Calculated properties

Task: estimate the r2SCAN+U+rVV10 result for MnCaKCl$_{6}$ (space group #15).
Answer: V$_{zz}$(K) -1.31 ×10²¹ V/m², η of the EFG at K 0.26, K quadrupolar coupling constant C$_{Q}$ (absolute value) 1.90 MHz, highest-frequency K NQR line 0.963 MHz, V$_{zz}$(Ca) 1.93 ×10²¹ V/m² and η of the EFG at Ca 0.33

Q: What does DFT-r2SCAN give for Ir$_{3}$RhSr$_{2}$Ge$_{4}$ (space group #115)?
A: The V$_{zz}$(Sr) is 1.68 ×10²¹ V/m², the η of the EFG at Sr is 0.41, the Sr quadrupolar coupling constant C$_{Q}$ (absolute value) is 12.4 MHz, the highest-frequency Sr NQR line is 2.04 MHz and the η of the EFG at Rh is 0.00.

Task: estimate the DFT-r2SCAN result for InZr$_{4}$AsN$_{2}$ (space group #187).
Answer: V$_{zz}$(In) -26.0 ×10²¹ V/m², η of the EFG at In 0.00, In quadrupolar coupling constant C$_{Q}$ (absolute value) 486 MHz, highest-frequency In NQR line 80.9 MHz, V$_{zz}$(As) -1.05 ×10²¹ V/m² and η of the EFG at As 0.00

Task: estimate the r2SCAN+rVV10 result for NbAgTl$_{2}$S$_{4}$ (space group #70).
Answer: V$_{zz}$(Tl) -4.79 ×10²¹ V/m², η of the EFG at Tl 0.39, V$_{zz}$(Ag) -4.81 ×10²¹ V/m², η of the EFG at Ag 0.44, V$_{zz}$(Nb) 1.52 ×10²¹ V/m² and η of the EFG at Nb 0.62

Task: estimate the DFT-r2SCAN result for IrSnSr$_{2}$O$_{6}$ (space group #14).
Answer: V$_{zz}$(Sr) 5.02 ×10²¹ V/m², η of the EFG at Sr 0.85, Sr quadrupolar coupling constant C$_{Q}$ (absolute value) 37.1 MHz, highest-frequency Sr NQR line 5.80 MHz, V$_{zz}$(Sn) -4.68 ×10²¹ V/m² and η of the EFG at Sn 0.30

Q: What does DFT-r2SCAN give for Zn$_{5}$Cu (space group #189)?
A: The V$_{zz}$(Cu) is 0.08 ×10²¹ V/m², the η of the EFG at Cu is 0.00, the Cu quadrupolar coupling constant C$_{Q}$ (absolute value) is 0.403 MHz and the highest-frequency Cu NQR line is 0.201 MHz.

Task: estimate the DFT-r2SCAN result for ZnAu$_{5}$Sb (space group #123).
Answer: V$_{zz}$(Zn) -0.50 ×10²¹ V/m², η of the EFG at Zn 0.00, Zn quadrupolar coupling constant C$_{Q}$ (absolute value) 1.47 MHz, highest-frequency Zn NQR line 0.441 MHz, V$_{zz}$(Sb) 7.48 ×10²¹ V/m² and η of the EFG at Sb 0.00

Task: estimate the r2SCAN+rVV10 result for ScY$_{2}$Tl$_{3}$Te$_{6}$ (space group #12).
Answer: V$_{zz}$(Y) -0.23 ×10²¹ V/m², η of the EFG at Y 0.80, V$_{zz}$(Sc) -0.56 ×10²¹ V/m², η of the EFG at Sc 0.66, Sc quadrupolar coupling constant C$_{Q}$ (absolute value) 3.00 MHz and highest-frequency Sc NQR line 0.613 MHz

Task: estimate the DFT-r2SCAN result for Al$_{4}$PtMg (space group #63).
Answer: V$_{zz}$(Mg) 2.21 ×10²¹ V/m², η of the EFG at Mg 0.45, Mg quadrupolar coupling constant C$_{Q}$ (absolute value) 10.6 MHz and highest-frequency Mg NQR line 3.08 MHz

Q: What does DFT-r2SCAN give for Sc3Cu4Ge2Si2 (space group Immm)?
A: The V$_{zz}$(Cu) is -1.84 ×10²¹ V/m², the η of the EFG at Cu is 0.53, the Cu quadrupolar coupling constant C$_{Q}$ (absolute value) is 9.81 MHz, the highest-frequency Cu NQR line is 5.13 MHz, the V$_{zz}$(Ge) is 6.94 ×10²¹ V/m² and the η of the EFG at Ge is 0.27.

Task: estimate the DFT-r2SCAN result for LaGdO2 (space group R-3m).
Answer: V$_{zz}$(La) -8.24 ×10²¹ V/m², η of the EFG at La 0.00, La quadrupolar coupling constant C$_{Q}$ (absolute value) 41.0 MHz, highest-frequency La NQR line 8.80 MHz, V$_{zz}$(Gd) 8.84 ×10²¹ V/m² and η of the EFG at Gd 0.02

Q: What does r2SCAN+rVV10 give for HoTlSiS$_{4}$ (space group #11)?
A: The V$_{zz}$(Tl) is 6.52 ×10²¹ V/m², the η of the EFG at Tl is 0.10, the V$_{zz}$(Si) is -1.08 ×10²¹ V/m² and the η of the EFG at Si is 0.28.